{"formula": "intermetallic Cr₂RhIr", "sg": "Cmmm", "xc": "r2SCAN", "cohesive energy [eV/atom]": 5.08, "states at Fermi level [per eV per atom]": 1.08, "unenhanced Sommerfeld coefficient [mJ/(mol K²)]": 10.20, "density [g/cm³]": 12.17, "formation energy with spin-orbit coupling [eV/atom]": -0.198}
{"formula": "BaCa2Zn", "sg": "P4mm", "xc": "r2SCAN", "energy above hull [meV/atom]": 27, "cohesive energy [eV/atom]": 2.02, "states at Fermi level [per eV per atom]": 0.76, "unenhanced Sommerfeld coefficient [mJ/(mol K²)]": 7.12, "density [g/cm³]": 3.09}
{"formula": "NiCo2S4", "sg": "Fd-3m", "xc": "r2SCAN", "isochoric heat capacity (50 K) [J/(mol K)]": 16.8, "isochoric heat capacity (100 K) [J/(mol K)]": 65.8, "isochoric heat capacity (200 K) [J/(mol K)]": 128.8, "isochoric heat capacity (298 K) [J/(mol K)]": 151.2, "isochoric heat capacity (600 K) [J/(mol K)]": 168.0, "isochoric heat capacity (1000 K) [J/(mol K)]": 172.2}
{"formula": "lithium chromium telluride (LiCr₅Te₈)", "sg": "F4̄3m", "xc": "r²SCAN+rVV10", "energy above hull [meV/atom]": 46, "cohesive energy [eV/atom]": 3.38, "states at Fermi level [per eV per atom]": 0.18, "unenhanced Sommerfeld coefficient [mJ/(mol K²)]": 6.0, "density [g/cm³]": 5.80, "formation energy with spin-orbit coupling [eV/atom]": -0.488}
{"formula": "magnesium nickel silicide (MgNi₂Si₂)", "sg": "I4/mmm", "xc": "PBEsol+DMFT", "electronic heat capacity coefficient γ [mJ/(mol K²)]": 5.995}
{"formula": "intermetallic LaAg₆Cd₅", "sg": "I4₁/a", "case": "element: La", "xc": "a learned potential, harmonic, on a structure that the potential relaxed and DFT didn't", "ratio of the lowest phonon gap's upper edge to its lower (1 if there is no gap) by a learned potential": 1, "zero-point energy by a learned potential [meV per atom]": 18.7, "vibrational entropy at 298 K by a learned potential [J/(mol K)]": 550, "mean frequency of La's vibrations by a learned potential [cm⁻¹]": 72, "root-mean-square displacement of La along one axis at 298 K by a learned potential [Å]": 0.118}
{"formula": "intermetallic Hf₃Co₂Au₃", "sg": "P6̄2m", "xc": "r2SCAN", "energy above hull [meV/atom]": 16, "cohesive energy [eV/atom]": 5.33, "states at Fermi level [per eV per atom]": 0.50, "unenhanced Sommerfeld coefficient [mJ/(mol K²)]": 9.44, "density [g/cm³]": 15.32, "formation energy with spin-orbit coupling [eV/atom]": -0.505}
{"formula": "CuGa₃As₂Te₂", "sg": "P4̄m2", "xc": "r²SCAN, harmonic", "ratio of the lowest phonon gap's upper edge to its lower (1 if there is no gap) by r2SCAN": 1, "zero-point energy by r2SCAN [meV per atom]": 28.9, "vibrational entropy at 298 K by r2SCAN [J/(mol K)]": 292.0}
{"formula": "tantalum niobium arsenide (Ta₃NbAs₄)", "sg": "C2", "xc": "PBEsol", "mean linear thermal expansion coefficient at 300 K [10⁻⁶/K]": 5.982, "mean Grüneisen parameter at 300 K": 1.489, "heat capacity at constant pressure at 300 K [J/(mol K)]": 186.00, "entropy at 298.15 K [J/(mol K)]": 236.00}
{"formula": "thallium silver sulfide (TlAgS)", "sg": "Pnma", "xc": "r2SCAN", "isochoric heat capacity (50 K) [J/(mol K)]": 45.9, "isochoric heat capacity (100 K) [J/(mol K)]": 60.6, "isochoric heat capacity (200 K) [J/(mol K)]": 69.9, "isochoric heat capacity (298 K) [J/(mol K)]": 72.6, "isochoric heat capacity (600 K) [J/(mol K)]": 74.1, "isochoric heat capacity (1000 K) [J/(mol K)]": 74.7}
{"formula": "TmSc(BO₃)₂", "sg": "R3̄", "xc": "harmonic phonons in HSE06 (as a correction to r²SCAN's)", "vibrational entropy at 298 K by HSE06 [J/(mol K)]": 154, "harmonic heat capacity at 298 K by HSE06 [J/(mol K)]": 158, "ratio of the lowest phonon gap's upper edge to its lower (1 if there is no gap) by HSE06": 1.05, "highest phonon at Γ without the LO shift by HSE06 [cm⁻¹]": 1264, "most imaginary phonon (negative, or 0 if there is none) by HSE06 [cm⁻¹]": 0, "lowest optical phonon at Γ (negative if imaginary) by HSE06 [cm⁻¹]": 134}
{"formula": "Sn₃SiO₈", "sg": "Immm", "xc": "r²SCAN, quasi-harmonic to first order, at constant pressure, with the electrons' part, if any", "heat capacity at constant pressure at 300 K by r2SCAN [J/(mol K)]": 214}
{"formula": "intermetallic Zr₃MnRh₂", "sg": "P4/mmm", "xc": "r2SCAN", "energy above hull [meV/atom]": 59, "cohesive energy [eV/atom]": 5.76, "states at Fermi level [per eV per atom]": 0.72, "unenhanced Sommerfeld coefficient [mJ/(mol K²)]": 10.14, "density [g/cm³]": 8.22}
{"formula": "intermetallic MoFePt₆", "sg": "P4/mmm", "xc": "r2SCAN", "energy above hull [meV/atom]": 47, "cohesive energy [eV/atom]": 5.81, "states at Fermi level [per eV per atom]": 0.78, "unenhanced Sommerfeld coefficient [mJ/(mol K²)]": 14.80, "density [g/cm³]": 18.33, "formation energy with spin-orbit coupling [eV/atom]": -0.247}
{"formula": "intermetallic Zr₄CoPt", "sg": "P4/mcc", "xc": "r2SCAN", "energy above hull [meV/atom]": 32, "cohesive energy [eV/atom]": 6.02, "states at Fermi level [per eV per atom]": 1.02, "unenhanced Sommerfeld coefficient [mJ/(mol K²)]": 14.40, "density [g/cm³]": 8.88, "formation energy with spin-orbit coupling [eV/atom]": -0.494}
{"formula": "silver chromium oxide (Ag₂CrO₄)", "sg": "Fd3̄m", "lab value": "Ag2CrO4 (Pnma): heat capacity = 142 J/(mol K) (298 K)", "xc": "r2SCAN", "isochoric heat capacity (50 K) [J/(mol K)]": 48.3, "isochoric heat capacity (100 K) [J/(mol K)]": 85.4, "isochoric heat capacity (200 K) [J/(mol K)]": 121.1, "isochoric heat capacity (298 K) [J/(mol K)]": 139.3, "isochoric heat capacity (600 K) [J/(mol K)]": 162.4, "isochoric heat capacity (1000 K) [J/(mol K)]": 169.4}
{"formula": "intermetallic HfTiIr₄Zn₂", "sg": "P4/mmm", "xc": "PBEsol+DMFT", "electronic heat capacity coefficient γ [mJ/(mol K²)]": 1.880}
{"formula": "K2Zn3AcF12", "sg": "R-3m", "xc": "r2SCAN", "energy above hull [meV/atom]": 54, "cohesive energy [eV/atom]": 4.10, "states at Fermi level [per eV per atom]": 0.43, "unenhanced Sommerfeld coefficient [mJ/(mol K²)]": 18.4, "density [g/cm³]": 4.52, "formation energy with spin-orbit coupling [eV/atom]": -2.981}
{"formula": "lithium nitride (Li₅N)", "sg": "C2/c", "xc": "PET-MAD, harmonic, at constant volume, on a structure that the potential relaxed and DFT didn't", "harmonic heat capacity at 298 K by a learned potential [J/(mol K)]": 117.0}
{"formula": "intermetallic Y₃Ru₂Cd", "sg": "P4/mmm", "xc": "PBEsol+DMFT", "remark": "doubtful: the k-mesh, or the interpolation on it, may be too coarse", "electronic heat capacity coefficient γ [mJ/(mol K²)]": 9.840}
{"formula": "ZnGa₃Ge₂As₃Te", "sg": "P3̄m1", "xc": "r²SCAN+rVV10, harmonic, at constant volume", "harmonic heat capacity at 298 K by r2SCAN [J/(mol K)]": 234}
{"formula": "intermetallic SrCaBi₂", "sg": "P4/mmm", "xc": "r²SCAN+rVV10", "energy above hull [meV/atom]": 99, "cohesive energy [eV/atom]": 3.20, "states at Fermi level [per eV per atom]": 0.34, "unenhanced Sommerfeld coefficient [mJ/(mol K²)]": 3.20, "density [g/cm³]": 7.03, "formation energy with spin-orbit coupling [eV/atom]": -0.894}
{"formula": "(100) intermetallic LaRhGa surface", "sg": "P4/nmm", "case": "4.3 Å film", "xc": "PBEsol+DMFT", "electronic heat capacity coefficient γ [mJ/(mol K²)]": 8.403}
{"formula": "CmPtAs", "sg": "P6̄m2", "xc": "r2SCAN", "energy above hull [meV/atom]": 10, "cohesive energy [eV/atom]": 5.38, "states at Fermi level [per eV per atom]": 0.26, "unenhanced Sommerfeld coefficient [×10⁻⁴ k_B/K per atom]": 0.73, "density [g/cm³]": 13.53, "net moment [μB per formula unit]": 7.13}
{"formula": "scandium indium nitride (Sc₂InN₃)", "sg": "P3̄m1", "xc": "r2SCAN", "entropy at 298.15 K [J/(mol K)]": 109.20}
{"formula": "TiSiO₄", "sg": "Cmmm", "xc": "PBEsol", "mean linear thermal expansion coefficient at 300 K [10⁻⁶/K]": 5.639, "mean Grüneisen parameter at 300 K": 1.401, "heat capacity at constant pressure at 300 K [J/(mol K)]": 101.16, "entropy at 298.15 K [J/(mol K)]": 75.72}
{"formula": "sodium silver rhodium oxide (Na₂AgRhO₄)", "sg": "P2/m", "xc": "r2SCAN", "energy above hull [meV/atom]": 27, "cohesive energy [eV/atom]": 3.81, "states at Fermi level [per eV per atom]": 0.33, "unenhanced Sommerfeld coefficient [mJ/(mol K²)]": 6.16, "density [g/cm³]": 5.59}
{"formula": "Ba2CuAuO4", "sg": "P4/mmm", "case": "-2% biaxial strain in the (100) plane", "xc": "PBEsol+DMFT", "electronic heat capacity coefficient γ [mJ/(mol K²)]": 20.928}
{"formula": "MoNb2W3", "sg": "P4/mmm", "xc": "PBEsol+DMFT", "electronic heat capacity coefficient γ [mJ/(mol K²)]": 5.892}
{"formula": "iron nickel silicide (Fe₃Ni₃Si₂)", "sg": "Pmmm", "xc": "r2SCAN", "energy above hull [meV/atom]": 73, "cohesive energy [eV/atom]": 4.95, "states at Fermi level [per eV per atom]": 0.54, "unenhanced Sommerfeld coefficient [mJ/(mol K²)]": 10.24, "density [g/cm³]": 7.55}
{"formula": "intermetallic LaAl₃", "sg": "Cmcm", "lab value": "LaAl3 (P63/mmc): density = 4.12 g/cm³ (X-ray density)", "xc": "r2SCAN", "energy above hull [meV/atom]": 9, "cohesive energy [eV/atom]": 4.15, "states at Fermi level [per eV per atom]": 0.22, "unenhanced Sommerfeld coefficient [mJ/(mol K²)]": 2.04, "density [g/cm³]": 4.03}
{"formula": "YZrFe10", "sg": "Pmmm", "xc": "r2SCAN", "energy above hull [meV/atom]": 59, "cohesive energy [eV/atom]": 4.71, "states at Fermi level [per eV per atom]": 0.57, "unenhanced Sommerfeld coefficient [mJ/(mol K²)]": 16.1, "density [g/cm³]": 7.10}